Computed values

According to r²SCAN, Bi₃FeO₇ (space group P2₁) has a volume of the conventional unit cell (Z = 2) of 305.4 Å³.

At the HSE06 level, KNi2TeSe (space group Cmcm) shows a volume of the conventional unit cell (Z = 4) of 441.7 Å³.

At the PBE level, gamma′-AlNi3 (space group Pm-3m) shows a volume of the conventional unit cell (4 atoms) of 45.40 Å³.

According to r²SCAN, Ag₄Cu₂Sn₂SOTe₆ (space group Cm) has a volume of the conventional unit cell (Z = 2) of 862.9 Å³.

According to r²SCAN, Sc₂InAl (space group Cmmm) has a volume of the conventional unit cell (8 atoms) of 166.7 Å³.

At the r²SCAN+U level, In₂PuCl₆ (space group P2₁/c) shows a volume of the conventional unit cell of 594.4 Å³ and a number of formula units Z of 2.

According to HSE06, La₆PdIn₂ (space group P6̄2m) has a volume of the conventional unit cell (9 atoms) of 290.5 Å³ and a volume per atom of 32.28 Å³.

According to WC, TiSiO4 (space group Cmmm) has a volume of the conventional unit cell (12 atoms) of 110.0 Å³.

According to r²SCAN+rVV10, Ti₂ZrMoS₈ (space group C2/m) has a volume of the conventional unit cell (Z = 2) of 479.1 Å³.

At the LDA level, MgZnSi₂Sb₂As₂ (space group C2) shows a volume of the conventional unit cell (16 atoms) of 400.9 Å³ and a volume per atom of 25.06 Å³.

At the r²SCAN level, SrLu₂O(BO₃)₂ (space group Amm2) shows a volume of the conventional unit cell (Z = 2) of 308.9 Å³.

At the r²SCAN+D3(BJ) level, HfZr2Se3S3 (space group Cm) shows a volume of the conventional unit cell (18 atoms) of 433.1 Å³.

At the MACE-MPA-0 (machine-learned potential) level, YNi2B2C (space group I4/mmm) shows a volume of the conventional unit cell (Z = 2) of 130.1 Å³ and a volume per atom of 10.84 Å³.

At the PBEsol level, nickel monoboride (space group P6₃/mmc) shows a volume of the conventional unit cell (Z = 2) of 33.30 Å³.

At the PET-OMat-S (machine-learned potential) level, Be₂Hg₃Se₂Te₃ (space group R3m) shows a volume of the conventional unit cell (hexagonal axes) of 857.3 Å³, a number of atoms in the cell of 30 and a volume per atom of 28.58 Å³.

At the r²SCAN+rVV10 level, KIn₃CrMo₁₁S₁₂ (space group P1) shows a volume of the conventional unit cell of 559.7 Å³, a number of atoms in the cell of 28 and a volume per atom of 19.99 Å³.